First-principles data

We ran r2SCAN meta-GGA on rhombohedral Ca3SiO5 [R3m] and found that its mean coefficient of linear thermal expansion at 100 K is 3.5 ppm/K, its mean coefficient of linear thermal expansion at 200 K is 7.3 ppm/K, its mean coefficient of linear thermal expansion at 300 K is 8.9 ppm/K, its mean coefficient of linear thermal expansion at 400 K is 9.7 ppm/K, its mean coefficient of linear thermal expansion at 500 K is 10.1 ppm/K and its mean coefficient of linear thermal expansion at 700 K is 10.6 ppm/K.
When cubic CuTi4Se8 [F-43m] is calculated with r2SCAN meta-GGA, the m(Ti) is 0.16 μB.